Computed values

Task: estimate the DFT (r2SCAN) result for Sn₂AgBa₂ in C2/m.
Answer: E_above_hull 36 meV per atom, atomization energy per atom 3.35 eV/atom, electronic DOS g(EF) 0.64 per eV per atom, γ_bare 7.55 mJ/(mol K²), density 5.84 g cm⁻³ and formation energy E_f calculated with spin–orbit coupling (SOC) -0.655 eV/atom

Task: estimate the r2SCAN+rVV10 result for NdSbOSe₂ in P4/nmm.
Answer: E_above_hull 0.0 meV per atom, electronic DOS g(EF) 0.007 per eV per atom, γ_bare 0.080 mJ/(mol K²), density 6.26 g cm⁻³ and formation energy E_f calculated with spin–orbit coupling (SOC) -1.813 eV/atom

Task: estimate the DFT (r2SCAN) result for Co₃ScP₂ in C2/m.
Answer: E_above_hull 22 meV per atom, atomization energy per atom 5.02 eV/atom, electronic DOS g(EF) 0.34 per eV per atom, γ_bare 4.80 mJ/(mol K²) and density 6.52 g cm⁻³

Q: What does DFT (r2SCAN) give for FeCo2Pd6 in C2/m?
A: The E_above_hull is 40 meV per atom, the atomization energy per atom is 4.36 eV/atom, the electronic DOS g(EF) is 0.63 per eV per atom, the γ_bare is 13.41 mJ/(mol K²) and the density is 10.74 g cm⁻³.

Task: estimate the DFT (r2SCAN) result for W2MoCoB3 in Cmcm.
Answer: E_above_hull 3 meV per atom, atomization energy per atom 6.86 eV/atom, electronic DOS g(EF) 0.42 per eV per atom, γ_bare 6.93 mJ/(mol K²), density 12.92 g cm⁻³ and formation energy E_f calculated with spin–orbit coupling (SOC) -0.439 eV/atom

Q: What does r2SCAN+rVV10 give for PuAg₂Cs₃Br₉ in P3̄m1?
A: The E_above_hull is 15 meV per atom, the atomization energy per atom is 3.23 eV/atom, the electronic DOS g(EF) is 0.31 per eV per atom, the γ_bare is 11.1 mJ/(mol K²), the density is 5.08 g cm⁻³ and the formation energy E_f calculated with spin–orbit coupling (SOC) is -1.518 eV/atom.

Q: What does r2SCAN+rVV10 give for Bi₃In₄Mg in P1̄?
A: The E_above_hull is 64 meV per atom, the atomization energy per atom is 2.53 eV/atom, the electronic DOS g(EF) is 0.36 per eV per atom, the γ_bare is 6.80 mJ/(mol K²), the density is 8.01 g cm⁻³ and the formation energy E_f calculated with spin–orbit coupling (SOC) is -0.022 eV/atom.

Q: What does DFT (r2SCAN) give for Rh₆BaGe₃Si in P6̄m2?
A: The E_above_hull is 0.0 meV per atom, the atomization energy per atom is 5.34 eV/atom, the electronic DOS g(EF) is 0.39 per eV per atom, the γ_bare is 10.1 mJ/(mol K²) and the density is 9.55 g cm⁻³.

Q: What does DFT (r2SCAN) give for MgHfIrPt in F-43m?
A: The E_above_hull is 47 meV per atom, the atomization energy per atom is 6.16 eV/atom, the electronic DOS g(EF) is 0.44 per eV per atom, the γ_bare is 4.12 mJ/(mol K²), the density is 14.83 g cm⁻³ and the formation energy E_f calculated with spin–orbit coupling (SOC) is -0.923 eV/atom.

Task: estimate the DFT (r2SCAN) result for ZnY₂Ge₂ in P4/mbm.
Answer: E_above_hull 66 meV per atom, atomization energy per atom 4.28 eV/atom, electronic DOS g(EF) 0.31 per eV per atom, γ_bare 3.65 mJ/(mol K²) and density 6.09 g cm⁻³

Q: What does DFT (r2SCAN) give for NiTi₂Si₂ in P4/mbm?
A: The E_above_hull is 75 meV per atom, the atomization energy per atom is 5.43 eV/atom, the electronic DOS g(EF) is 0.51 per eV per atom, the γ_bare is 6.00 mJ/(mol K²) and the density is 5.09 g cm⁻³.

Task: estimate the DFT (r2SCAN) result for Co₂Fe₂Ge in R3̄m.
Answer: E_above_hull 54 meV per atom, atomization energy per atom 4.66 eV/atom, electronic DOS g(EF) 0.44 per eV per atom, γ_bare 5.15 mJ/(mol K²) and density 8.63 g cm⁻³